K2CdGe (#63), on the lattice of K2CdSn; SevenNet-0 (machine-learned potential); Hill shear modulus 5.15 GPa; aggregate Young's modulus Y (VRH) 12.62 GPa; Voigt-Reuss-Hill Poisson ratio ν_VRH 0.226; longitudinal wave velocity of the polycrystalline aggregate 2.267 km s⁻¹; polycrystalline shear wave velocity 1.349 km s⁻¹; Debye temperature from elastic constants 131.5 K
Ti6CN5 (#162); PET-MAD-S 1.6 (machine-learned potential); Hill shear modulus 170.3 GPa; aggregate Young's modulus Y (VRH) 418.0 GPa; elastic stiffness coefficient c11 513.7 GPa; elastic stiffness coefficient c12 127.6 GPa; elastic stiffness coefficient c13 109.8 GPa; elastic stiffness coefficient c33 579.7 GPa
NaLiCuAs (Ama2); SOGGA; Hill shear modulus 20.28 GPa; aggregate Young's modulus Y (VRH) 51.84 GPa; maximum phonon frequency at Γ (simulation cell) 316.4 cm^-1; Voigt-Reuss-Hill Poisson ratio ν_VRH 0.278; longitudinal wave velocity of the polycrystalline aggregate 4.125 km s⁻¹; polycrystalline shear wave velocity 2.286 km s⁻¹
silver orthotellurate (#148); MACE-MPA-0 (machine-learned potential); Hill shear modulus 13.87 GPa; aggregate Young's modulus Y (VRH) 38.16 GPa; elastic stiffness coefficient c11 81.21 GPa; elastic stiffness coefficient c12 40.72 GPa; elastic stiffness coefficient c13 44.19 GPa; elastic stiffness coefficient c33 52.84 GPa
PbRhF6 (R-3); SevenNet-l3i5 (machine-learned potential); Hill shear modulus 11.47 GPa; aggregate Young's modulus Y (VRH) 28.44 GPa; elastic stiffness coefficient c11 28.42 GPa; elastic stiffness coefficient c12 4.52 GPa; elastic stiffness coefficient c13 17.30 GPa; elastic stiffness coefficient c33 45.42 GPa
Cs2Li2PtO4 (#12); GGA-PBEsol; Hill shear modulus 34.21 GPa; aggregate Young's modulus Y (VRH) 86.23 GPa; Voigt-Reuss-Hill Poisson ratio ν_VRH 0.260; longitudinal wave velocity of the polycrystalline aggregate 3.874 km s⁻¹; polycrystalline shear wave velocity 2.205 km s⁻¹
Zr2TiSi2 (#127); PET-OMAD-S (machine-learned potential); Hill shear modulus 71.00 GPa; aggregate Young's modulus Y (VRH) 180.0 GPa; elastic stiffness coefficient c11 209.5 GPa; elastic stiffness coefficient c12 90.44 GPa; elastic stiffness coefficient c13 97.59 GPa; elastic stiffness coefficient c33 175.2 GPa
InBiS3 (#62); MACE-MPA-0 (machine-learned potential); Hill shear modulus 13.48 GPa; aggregate Young's modulus Y (VRH) 32.99 GPa; maximum phonon frequency at Γ (simulation cell) 317.1 cm^-1; Voigt-Reuss-Hill Poisson ratio ν_VRH 0.224; longitudinal wave velocity of the polycrystalline aggregate 2.604 km s⁻¹; polycrystalline shear wave velocity 1.554 km s⁻¹
LaCu3Al2 (P6/mmm); vdW-DF-cx; Hill shear modulus 46.48 GPa; aggregate Young's modulus Y (VRH) 120.1 GPa; elastic stiffness coefficient c11 136.6 GPa; elastic stiffness coefficient c12 71.94 GPa; elastic stiffness coefficient c13 64.23 GPa; elastic stiffness coefficient c33 201.4 GPa
Ca2MgSbAs (#36); PET-OMAD-S (machine-learned potential); Hill shear modulus 28.42 GPa; aggregate Young's modulus Y (VRH) 69.30 GPa; Voigt-Reuss-Hill Poisson ratio ν_VRH 0.219; longitudinal wave velocity of the polycrystalline aggregate 4.562 km s⁻¹; polycrystalline shear wave velocity 2.735 km s⁻¹; Debye temperature from elastic constants 302.8 K
HgZn3SeS3 (#25); Stillinger-Weber (force field); Hill shear modulus 27.29 GPa; aggregate Young's modulus Y (VRH) 73.19 GPa; maximum phonon frequency at Γ (simulation cell) 448.5 cm^-1; Voigt-Reuss-Hill Poisson ratio ν_VRH 0.341; longitudinal wave velocity of the polycrystalline aggregate 4.570 km s⁻¹; polycrystalline shear wave velocity 2.245 km s⁻¹
TaNb3Ni2Si4 (#8); MACE-MPA-0 (machine-learned potential); Hill shear modulus 128.4 GPa; aggregate Young's modulus Y (VRH) 322.7 GPa; maximum phonon frequency at Γ (simulation cell) 411.6 cm^-1; formation energy referenced to the Immm phases of Nb2NiSi2 and Ta2NiSi2 1.931 meV/atom; Voigt-Reuss-Hill Poisson ratio ν_VRH 0.256; longitudinal wave velocity of the polycrystalline aggregate 6.956 km s⁻¹
Sc5Pb4 (#12); PET-MAD-S 1.6 (machine-learned potential); Hill shear modulus 35.28 GPa; aggregate Young's modulus Y (VRH) 88.11 GPa; Voigt-Reuss-Hill Poisson ratio ν_VRH 0.249; longitudinal wave velocity of the polycrystalline aggregate 3.623 km s⁻¹; polycrystalline shear wave velocity 2.095 km s⁻¹; Debye temperature from elastic constants 239.4 K
HgZn4Te5 (I-4); PET-OMAD-S (machine-learned potential); Hill shear modulus 20.22 GPa; aggregate Young's modulus Y (VRH) 53.05 GPa; elastic stiffness coefficient c11 68.93 GPa; elastic stiffness coefficient c12 32.96 GPa; elastic stiffness coefficient c13 38.80 GPa; elastic stiffness coefficient c33 63.78 GPa
Zn5STe4 (Imm2); Stillinger-Weber (force field); Hill shear modulus 26.53 GPa; aggregate Young's modulus Y (VRH) 70.58 GPa; Voigt-Reuss-Hill Poisson ratio ν_VRH 0.330; longitudinal wave velocity of the polycrystalline aggregate 4.389 km s⁻¹; polycrystalline shear wave velocity 2.209 km s⁻¹; Debye temperature from elastic constants 247.2 K
Hg4Mg8TeS7Se4 (P3m1); MACE-MPA-0 (machine-learned potential); Hill shear modulus 14.31 GPa; aggregate Young's modulus Y (VRH) 38.93 GPa; elastic stiffness coefficient c11 69.71 GPa; elastic stiffness coefficient c12 34.95 GPa; elastic stiffness coefficient c13 33.51 GPa; elastic stiffness coefficient c33 74.09 GPa
PbCd4Se5 (#82); GGA-PBEsol; Hill shear modulus 8.42 GPa; aggregate Young's modulus Y (VRH) 23.84 GPa; elastic stiffness coefficient c11 56.35 GPa; elastic stiffness coefficient c12 41.48 GPa; elastic stiffness coefficient c13 43.09 GPa
RbLiZnTe2 (I-4m2); r²SCAN; Hill shear modulus 13.47 GPa; aggregate Young's modulus Y (VRH) 33.79 GPa; elastic stiffness coefficient c11 54.81 GPa; elastic stiffness coefficient c12 7.08 GPa; elastic stiffness coefficient c13 12.02 GPa
ScGa5N6 (P-4m2); PET-OMat-S (machine-learned potential); Hill shear modulus 81.29 GPa; aggregate Young's modulus Y (VRH) 208.3 GPa; elastic stiffness coefficient c11 311.0 GPa; elastic stiffness coefficient c12 44.38 GPa; elastic stiffness coefficient c13 118.7 GPa; elastic stiffness coefficient c33 240.7 GPa
K3RbBeSb2 (R3m); GGA-PBEsol; Hill shear modulus 6.01 GPa; aggregate Young's modulus Y (VRH) 15.74 GPa; elastic stiffness coefficient c11 24.37 GPa; elastic stiffness coefficient c12 8.88 GPa; elastic stiffness coefficient c13 5.46 GPa
Zr2WAu (#225); PET-OMat-S (machine-learned potential); Hill shear modulus 51.61 GPa; aggregate Young's modulus Y (VRH) 139.2 GPa; elastic stiffness coefficient c11 204.8 GPa; elastic stiffness coefficient c12 127.5 GPa; elastic stiffness coefficient c44 62.64 GPa; Voigt-Reuss-Hill Poisson ratio ν_VRH 0.349
Ni6Ga4AlSi (#139); MACE-MPA-0 (machine-learned potential); Hill shear modulus 36.82 GPa; aggregate Young's modulus Y (VRH) 102.5 GPa; elastic stiffness coefficient c11 244.3 GPa; elastic stiffness coefficient c12 86.46 GPa; elastic stiffness coefficient c13 151.5 GPa; elastic stiffness coefficient c33 160.2 GPa
Ti6AlGa2N3 (#15); PET-OMat-S (machine-learned potential); Hill shear modulus 81.51 GPa; aggregate Young's modulus Y (VRH) 204.4 GPa; maximum phonon frequency at Γ (simulation cell) 598.8 cm^-1; E − E(C2/m order, 67% unlike pairs) 0.002 meV/atom; Voigt-Reuss-Hill Poisson ratio ν_VRH 0.254; longitudinal wave velocity of the polycrystalline aggregate 6.912 km s⁻¹
Pb3Zn2Se2Te3 (#8); r²SCAN; Hill shear modulus 11.26 GPa; aggregate Young's modulus Y (VRH) 28.98 GPa; maximum phonon frequency at Γ (simulation cell) 239.9 cm^-1; Voigt-Reuss-Hill Poisson ratio ν_VRH 0.287; longitudinal wave velocity of the polycrystalline aggregate 2.403 km s⁻¹; polycrystalline shear wave velocity 1.314 km s⁻¹
Ni3Ag2Cu2 (#12); EAM (force field); Hill shear modulus 30.15 GPa; aggregate Young's modulus Y (VRH) 82.90 GPa; Voigt-Reuss-Hill Poisson ratio ν_VRH 0.375; longitudinal wave velocity of the polycrystalline aggregate 4.046 km s⁻¹; polycrystalline shear wave velocity 1.810 km s⁻¹; Debye temperature from elastic constants 256.1 K
KNa2Au3SbP (#160); GGA-PBEsol; Hill shear modulus 14.09 GPa; aggregate Young's modulus Y (VRH) 36.83 GPa; elastic stiffness coefficient c11 49.88 GPa; elastic stiffness coefficient c12 22.91 GPa; elastic stiffness coefficient c13 21.58 GPa; elastic stiffness coefficient c33 54.15 GPa
Mo4CoNi3Si4 (#6); MACE-MPA-0 (machine-learned potential); Hill shear modulus 107.4 GPa; aggregate Young's modulus Y (VRH) 280.8 GPa; Voigt-Reuss-Hill Poisson ratio ν_VRH 0.307; longitudinal wave velocity of the polycrystalline aggregate 6.875 km s⁻¹; polycrystalline shear wave velocity 3.630 km s⁻¹; Debye temperature from elastic constants 521.9 K
CoNiAl12 (#2); MEAM (force field); Hill shear modulus 36.87 GPa; aggregate Young's modulus Y (VRH) 97.07 GPa; maximum phonon frequency at Γ (simulation cell) 387.3 cm^-1; formation energy referenced to the C2/m phases of NiAl6 and CoAl6 0.527 meV/atom; Voigt-Reuss-Hill Poisson ratio ν_VRH 0.317; longitudinal wave velocity of the polycrystalline aggregate 6.340 km s⁻¹
Ag2CuAl2 (R3m); SevenNet-l3i5 (machine-learned potential); Hill shear modulus 26.47 GPa; aggregate Young's modulus Y (VRH) 72.53 GPa; elastic stiffness coefficient c11 126.8 GPa; elastic stiffness coefficient c12 78.56 GPa; elastic stiffness coefficient c13 68.27 GPa; elastic stiffness coefficient c33 153.8 GPa
Sr2CuPbTe4 (P2/m); PET-OMat-S (machine-learned potential); Hill shear modulus 15.87 GPa; aggregate Young's modulus Y (VRH) 40.60 GPa; Voigt-Reuss-Hill Poisson ratio ν_VRH 0.279; longitudinal wave velocity of the polycrystalline aggregate 2.993 km s⁻¹; polycrystalline shear wave velocity 1.656 km s⁻¹; Debye temperature from elastic constants 169.1 K
Mg7NiO8 (#123); rigid-ion Morse (force field); Hill shear modulus 103.2 GPa; aggregate Young's modulus Y (VRH) 258.1 GPa; elastic stiffness coefficient c11 303.4 GPa; elastic stiffness coefficient c12 106.8 GPa; elastic stiffness coefficient c13 106.7 GPa; elastic stiffness coefficient c33 303.6 GPa
Ba4BiTe2Br (#139); PBEsol+D3; Hill shear modulus 16.66 GPa; aggregate Young's modulus Y (VRH) 42.46 GPa; elastic stiffness coefficient c11 86.07 GPa; elastic stiffness coefficient c12 5.64 GPa; elastic stiffness coefficient c13 6.14 GPa